Calculated properties

zinc-blende CdTe in F-43m, bands: hse06, direction: fastest, kelvin: 300, field: 20, length: 50, screening: 0.06 / ensemble Monte Carlo (on r²SCAN's valleys corrected by HSE06, with an input set by hand) (remark: with an input chosen by hand) / peak drift velocity v_p of electrons: 1.50 10⁷ cm/s / field E at which electron v_d reaches 90% of v_max: 15 kV/cm / field E_peak of maximum electron drift velocity: 19 kV/cm / electron drift velocity reduction from E_peak to 2E_peak: 36 % / electron drift velocity at 20 kV/cm: 1.49 10⁷ cm/s / ensemble-averaged electron energy at a field strength of 20 kV/cm: 0.398 eV
defect stannite ZnGa₂Se₄, for T = 600 K / r2SCAN / lattice thermal conductivity: 4.4 W/mK / lattice thermal conductivity without isotope scattering: 4.5 W/mK / lattice thermal conductivity of a polycrystal with 100 nm grains: 2.9 W/mK / lattice contribution to the thermal diffusivity: 2.6 mm²/s / heat capacity at constant volume (C_v): 1.70 MJ/(m³ K) / heat-capacity-weighted anharmonic linewidth-to-frequency ratio in percent: 1.8
Ba₂AlSbAs in P2₁/m / r²SCAN+rVV10 / magnitude of the Sb quadrupole coupling constant: 184 MHz / highest pure quadrupole resonance frequency of antimony: 52.9 MHz / As-site V_zz: -9.40 ×10²¹ V/m² / quadrupole asymmetry parameter for arsenic: 0.93 / magnitude of the As quadrupole coupling constant: 70.7 MHz / highest pure quadrupole resonance frequency of arsenic: 40.1 MHz
Ba₃Hf₂PbO₉ in P-3m1 / SevenNet-0 (machine-learned potential) / E_form: -2.86 eV/atom
orthorhombic Bi₂SiO₅(110) with a hexagonal Re(10-10) overlayer / r²SCAN+rVV10 / minimum atom–atom distance between film and substrate: 1.80 Å / interfacial dipole energy: 1.44 eV
CsFe(SO₄)₂ in P-3m1 / r²SCAN+U / DOS effective mass m_d* of the conduction band: 7.9 m₀ / N_c at room temperature: 5.6e+20 cm^-3 / energy of the next same-spin conduction band above the lowest conduction band: 0.10 eV / valence-band hole effective mass: 6.5 m₀ / m*_DOS,h: 12 m₀ / N_v at room temperature: 1e+21 cm^-3
Lu₃SnC in Pm-3m / r²SCAN+rVV10 / modulus of rigidity (G): 80 GPa / elastic modulus (E): 189 GPa
Ba7Ca8GeO16 in Pmn21 / r²SCAN0 / E_form: -2.84 eV/atom
Ba2MgH6 in P-3m1, holes / HSE06 with spin–orbit coupling / 600 K Seebeck coefficient when doped to 1e+18 carriers per cubic centimeter: 726 μV K⁻¹ / 600 K Seebeck coefficient when doped to 1e+19 carriers per cubic centimeter: 527 μV K⁻¹ / 600 K Seebeck coefficient when doped to 1e+20 carriers per cubic centimeter: 329 μV K⁻¹ / 600 K Seebeck coefficient when doped to 1e+21 carriers per cubic centimeter: 135 μV K⁻¹
TeSe₂, Po atom occupying a Te lattice site in a sheet, 1 out of 12 / WC (remark: doubtful: the cells may differ in a second way, such as a distortion that only some of them made, so their differences needn't come from the stated change) / electron affinity: 3.94 eV
K₂Ag₂TiS₄ in P1 / HSE06 / calculated energy gap: 1.19 eV
cubic Pt(110)/cubic SiGe(110) interface / r²SCAN+rVV10 with HSE06 band edges (remark: this method failed a lab check: a barrier's change between two metals on one substrate) / Schottky barrier Φ_n: 1.01 eV / Schottky barrier Φ_p: -0.01 eV
Ag2InGaSe4 in I-4, interstitial H, in the growth that favours it most / r²SCAN+rVV10 with HSE06 band edges (remark: further charges may be stable) / formation energy (E_F = E_g/2): 1.36 eV
Cs2PbYbCl6 in Fm-3m / r²SCAN+rVV10 / closest Yb–Cl contact distance: 2.67 Å / closest Pb–Cl contact distance: 2.83 Å / closest Cs–Cl contact distance: 3.89 Å
W₃V in Fm-3m / PET-OMat-S (machine-learned potential) / E_form: -0.08 eV/atom
Zn₂YSnN in P4/mmm / HSE06 / calculated energy gap: 0.00 eV